Calculated properties

Within PW91, InTi2B [P6_3/mmc] (remark: doubtful: it includes the strain energy of another functional's geometry) is found to have an enthalpy of formation of -0.40 eV per atom.